First-principles data

Within LAK, Ca2CrO4 (space group I4/mmm) (remark: another spin order may be lower) is found to have a net magnetic moment of 2.00 μB/formula unit.
hexagonal La3AlTiS7 (space group #173) was studied in r2SCAN meta-GGA, where its net magnetic moment per f.u. equals 2.00 μ_B.